Calculated properties

When tetragonal MnCo5Sb [P4/mmm, #123] is calculated with PBEsol+DMFT, the Sommerfeld constant is 42.700 mJ/(mol K²).
When orthorhombic CoAu2CuSn2 [Immm, #71] is calculated with PBEsol+DMFT (remark: not the ground state), the Sommerfeld constant is 17.196 mJ/(mol K²).
When monoclinic Co2PdNi6 [C2/m, #12] is calculated with PBEsol+DMFT, the Sommerfeld constant is 274.23 mJ/(mol K²).
When the (001) surface of tetragonal Pd2Ni [I4/mmm, #139] (thickness t = 5.4 Å) is calculated with PBEsol+DMFT, the Sommerfeld constant is 42.66 mJ/(mol K²).
We ran PBEsol+DMFT on tetragonal NbTe4 [P4/mcc, #124] (+1.5% (100) biaxial strain) and found that its Sommerfeld constant is 3.325 mJ/(mol K²).
When orthorhombic NbPd3Au5 [Imm2, #44] is calculated with PBEsol+DMFT, the Sommerfeld constant is 22.320 mJ/(mol K²).
When the (110) surface of orthorhombic V3PN [Cmcm, #63] (thickness t = 5.9 Å) is calculated with PBEsol+DMFT, the Sommerfeld constant is 16.380 mJ/(mol K²).
We ran PBEsol+DMFT on tetragonal TiNbN2 [I4_1/amd, #141] and found that its Sommerfeld constant is 4.784 mJ/(mol K²).
When orthorhombic HfV3Bi2 [Cmcm, #63] is calculated with PBEsol+DMFT, the Sommerfeld constant is 38.538 mJ/(mol K²).
We ran PBEsol+DMFT on orthorhombic ZrV2CN2 [Imm2, #44] (cell parameters taken from ZrNb2CN2) and found that its Sommerfeld constant is 19.296 mJ/(mol K²).
We ran PBEsol+DMFT on tetragonal Ni4Pd3 [I4/mmm, #139] and found that its Sommerfeld constant is 147.63 mJ/(mol K²).
We ran PBEsol+DMFT on tetragonal RhPt [P4/nmm, #129] and found that its Sommerfeld constant is 8.826 mJ/(mol K²).